Calculated properties

r²SCAN+rVV10 run on film of RuP₂(101) on KZnF₃(100) finished: work of separation = 0.812 J/m², shortest distance across = 1.85 Å, interface dipole = 0.781 eV
r²SCAN+rVV10 run on film of Ca₄P₂O(001) on Ga₃PO₇(11-20) finished: work of separation = 2.66 J/m², shortest distance across = 2.20 Å
r²SCAN+rVV10 run on film of KAlF₄(102) on SnO₂(101), fit 2 finished: work of separation = 0.927 J/m², shortest distance across = 1.92 Å, interface dipole = -1.05 eV
r²SCAN+rVV10 run on film of hexagonal MoS₂(0001) on AlInAs₂(112) [zincblende (110)] finished: work of separation = 0.248 J/m², shortest distance across = 3.18 Å, interface dipole = 0.116 eV
r²SCAN+rVV10 run on film of Al(111) on La₁₀Si₈O₃(10-10), fit 2 finished: work of separation = 1.80 J/m², shortest distance across = 2.62 Å, contact potential = 1.11 eV
r²SCAN+rVV10 run on film of V₆Si₅(010) on rhombohedral Al₂O₃(01-12) (remark: this method failed a lab check: work of separation) finished: work of separation = 1.35 J/m²
r²SCAN+rVV10 run on film of CuAlSe₂(101) on tetragonal GeO₂(110) finished: work of separation = 1.06 J/m², shortest distance across = 1.89 Å, interface dipole = 0.114 eV
r²SCAN+rVV10 run on film of cubic TaN(100) on NbSe₃(10-1) finished: work of separation = 1.17 J/m², shortest distance across = 2.62 Å, contact potential = -1.71 eV
r²SCAN+rVV10 run on film of LaB₆(111) on ZrPtGe(101) finished: work of separation = 2.26 J/m², shortest distance across = 2.11 Å, contact potential = -0.696 eV
r²SCAN+rVV10 run on film of InGaSb₂(100) [zincblende (110)] on YBO₃(100) finished: work of separation = 0.842 J/m², shortest distance across = 2.24 Å, interface dipole = 1.46 eV
r²SCAN+rVV10 run on film of GdTaO₄(11-1) on monoclinic HfO₂(11-1) finished: work of separation = 2.09 J/m², shortest distance across = 1.93 Å, interface dipole = -0.30 eV
r²SCAN+rVV10 run on Ni(001)/YPO₄(100) interface (remark: this method failed a lab check: a work of adhesion's change between two substrates) finished: work of separation = 0.90 J/m², work of adhesion (at most twice the metal's surface energy) = 0.90 J/m², contact angle = 134 degrees
r²SCAN+rVV10 run on R-3m RbTbS2(0001) on Pnma SrCaGe(001) finished: work of separation = 0.60 J/m², shortest distance across = 2.85 Å, interface dipole = -3.39 eV
r²SCAN+rVV10 run on film of CrSb(0001) on BaAg₅(10-10) finished: work of separation = 1.64 J/m², shortest distance across = 2.72 Å, contact potential = 1.85 eV
r²SCAN+rVV10 run on film of LaH₂(110) on ThRh₃(110) finished: work of separation = 3.70 J/m², shortest distance across = 1.69 Å, contact potential = -2.48 eV
r²SCAN+rVV10 run on P63mc AlN(11-20) on Cmc21 Zn2PN3(100) finished: work of separation = 4.15 J/m², shortest distance across = 1.94 Å, interface dipole = 0.642 eV
r²SCAN+rVV10 run on film of MnF₂(100) on SiGe(110) finished: work of separation = 1.01 J/m², shortest distance across = 1.67 Å, interface dipole = -0.511 eV
r²SCAN+rVV10 run on film of BAs(110) on MgPdF₆(01-12) finished: work of separation = 1.80 J/m², shortest distance across = 1.37 Å, interface dipole = -2.80 eV
r²SCAN+rVV10 run on film of HfSiS(001) on TaAs₂(10-1), fit 2 finished: work of separation = 0.529 J/m², shortest distance across = 2.91 Å, contact potential = -0.349 eV
r²SCAN+rVV10 run on film of SrSn₂As₂(0001) on Nb₃B₄(101) finished: work of separation = 1.81 J/m², shortest distance across = 2.28 Å, contact potential = -0.330 eV
r²SCAN+rVV10 run on film of trigonal Si₃N₄(10-10) on Tl₂PtCl₆(110) finished: work of separation = 0.48 J/m², shortest distance across = 2.04 Å, interface dipole = -0.57 eV
r²SCAN+rVV10 run on Fe(110) on ZnGa2O4(001) (spinel structure) (remark: this method failed a lab check: a work of adhesion's change between two substrates) finished: work of separation = 1.73 J/m², work of adhesion (at most twice the metal's surface energy) = 1.73 J/m², contact angle = 113 degrees
r²SCAN+rVV10 run on film of RbBr(100) on RhF₃(10-14) finished: work of separation = 0.938 J/m², shortest distance across = 2.45 Å, interface dipole = -3.15 eV
r²SCAN+rVV10 run on film of PbF₂(111) on Bi₂Se₃(0001) finished: work of separation = 0.355 J/m², shortest distance across = 3.36 Å, interface dipole = 0.159 eV
r²SCAN+rVV10 run on P63/mmc WS2(0001) on P63/mmc MoSe2(0001) finished: work of separation = 0.356 J/m², shortest distance across = 3.67 Å, interface dipole = 0.0383 eV
r²SCAN+rVV10 run on film of Pt₃Ge(101) on ErMg(110), fit 3 finished: work of separation = 3.97 J/m², shortest distance across = 2.55 Å, contact potential = 1.50 eV
r²SCAN+rVV10 run on film of GeS(100) on Sr₃GaN₃(10-11) finished: work of separation = 1.02 J/m², shortest distance across = 1.80 Å, interface dipole = 2.65 eV
r²SCAN+rVV10 run on R-3m KErTe2(10-11) on Cmcm InPO4(010) finished: work of separation = 1.28 J/m², shortest distance across = 2.26 Å, interface dipole = -2.24 eV
r²SCAN+rVV10 run on film of δ-NbN(100) on VN(100) finished: work of separation = 1.85 J/m², shortest distance across = 2.11 Å, contact potential = -0.80 eV
r²SCAN+rVV10 run on F-43m ZnTe(110) on Pnma SrV2O6(001) finished: work of separation = 0.248 J/m², shortest distance across = 2.00 Å, interface dipole = 0.460 eV
r²SCAN+rVV10 run on Fd-3m La2Zr2O7(110) on Pnma GaO2H(100) finished: work of separation = 0.71 J/m², shortest distance across = 0.99 Å, interface dipole = -0.96 eV
r²SCAN+rVV10 run on film of MgO(100) on FeSe₂(101) finished: work of separation = 0.44 J/m², shortest distance across = 2.98 Å, interface dipole = -0.19 eV